r2SCAN run on Ca3Pd8Bi [R3m, #160] finished: colour CIELAB (L*) = 79, colour CIELAB (a*) = 1, colour CIELAB (b*) = 4, colour CIELAB (C*) = 4
r²SCAN + spin-orbit coupling run on MgInF3 [C2/m, #12], negative charge carriers (e⁻) finished: Seebeck coefficient at 300 K (doping 1e+18 per cm³) = -584 μV/K, Seebeck coefficient at 300 K (doping 1e+19 per cm³) = -387 μV/K, Seebeck coefficient at 300 K (doping 1e+20 per cm³) = -202 μV/K